Formula	Space group	Theory	Remark	Result
Sr2ScTaO6	P4/mmm	DFT-PBEsol	-	cell volume (Z = 1) 132.0 Å³
rock-salt MgSe	Fm-3m	DFT-PBEsol	-	unit cell volume (Z = 4) 161.7 Å³
SrPdSn3	I4mm	PET-OMat-S (machine-learned potential)	-	unit cell volume (Z = 2) 270.8 Å³
V2CSi	Pmn21	DFT-r2SCAN	-	unit cell volume (8 atoms) 92.22 Å³
Bi6PbMg8	R-3	r2SCAN+rVV10	-	unit cell volume (hexagonal axes) 1286 Å³; number of formula units Z 3
ZnHgTe2	P3m1	rev-vdW-DF2	-	unit-cell volume (4 atoms) 132.9 Å³; volume per atom 33.22 Å³
PaOs2	I-42d	DFT-r2SCAN	-	unit cell volume 214.1 Å³; number of atoms in the cell 12; volume per atom 17.84 Å³
CoZrTaSi2	C2/m	DFT-PBEsol	-	unit cell volume 293.6 Å³; number of formula units Z 4
AgCu7	P-6m2	optB88-vdW	-	unit cell volume 101.6 Å³; number of atoms in the cell 8
TcFe2CoO6	Pna21	r2SCAN+U	-	unit cell volume 436.8 Å³; number of formula units Z 4; volume per atom 10.92 Å³
Ra4SnI4	C2/m	r2SCAN+rVV10	-	unit-cell volume (18 atoms) 889.6 Å³; volume per atom 49.42 Å³
strontium diiodide	R-3m	DFT (LDA)	-	volume of the conventional unit cell (hexagonal axes) 378.2 Å³; number of formula units Z 3
Mo2TiSiN2	P4mm	DFT-PBEsol	-	volume of the conventional unit cell (6 atoms) 70.89 Å³
Pt4Se3S	I-42m	DFT-r2SCAN	-	unit cell volume 334.3 Å³; number of atoms in the cell 16
BiVBaO6	P312	AM05	-	unit cell volume (Z = 1) 144.3 Å³
delafossite CuScO2	R-3m	MACE-MPA-0 (machine-learned potential)	-	unit cell volume (hexagonal axes, 12 atoms) 157.4 Å³
TaVSr2O6	P4/mmm	DFT-PBE	-	cell volume V (Z = 1) 128.2 Å³
AlPd3	Fm-3m	DFT-r2SCAN	-	volume of the conventional unit cell (Z = 4) 234.2 Å³
HgLa4Te3	Cmmm	r2SCAN+rVV10	-	unit cell volume 539.2 Å³; number of atoms in the cell 16
AlPdZr	Imma	EAM (force field)	-	unit cell volume (Z = 4) 217.4 Å³; volume per atom 18.12 Å³
Sb2InSe4Cl	C2/m	PET-OMat-S (machine-learned potential)	doubtful: it relaxed to a cell whose proportions differ from the given one's by over 8%	unit cell volume (16 atoms) 453.2 Å³; volume per atom 28.32 Å³
Sn2Cu3Ni3	Pmm2	PET-OMat-S (machine-learned potential)	-	volume of the unit cell (Z = 1) 108.7 Å³
Ni2LaZnAs2	P-3m1	DFT-HSE06	-	unit cell volume (6 atoms) 100.3 Å³
RbBC7	P-6m2	r2SCAN+rVV10	-	unit cell volume 123.4 Å³; number of formula units Z 1
LuNbSi2	Pmc21	PET-OMAD-S (machine-learned potential)	-	unit-cell volume 134.7 Å³; number of formula units Z 2; volume per atom 16.83 Å³
CoCs2O2	C2/m	r2SCAN+rVV10	-	unit cell volume 563.4 Å³; number of atoms in the cell 20; volume per atom 28.17 Å³
AlTiGe	Cmcm	DFT-r2SCAN	-	conventional cell volume 188.4 Å³; number of formula units Z 4
wurtzite ZnS	P63mc	PBEsol+D3	-	conventional cell volume (4 atoms) 74.97 Å³
Au2O3	Fdd2	DFT-PBEsol	-	unit-cell volume 525.0 Å³; number of formula units Z 8; volume per atom 13.13 Å³
cubic perovskite caesium cadmium fluoride	Pm-3m	DFT-r2SCAN	-	conventional cell volume 89.65 Å³; number of formula units Z 1
ThCaBr6	Pmma	r2SCAN+rVV10	-	cell volume V (16 atoms) 465.4 Å³; volume per atom 29.09 Å³
AgAu4Fe5	Imma	DFT-PBE	-	unit cell volume 604.8 Å³; number of formula units Z 4